Computed values

PBEsol, with the gap widened to HSE06's predicts that hexagonal WSeS [P-6m2] (carriers: electrons) has an ion-clamped dielectric constant (E<sub>g</sub> increased to the HSE06 value) of 11.1 and a static relative permittivity ε<sub>r</sub> with the bandgap opened to match HSE06 of 11.2.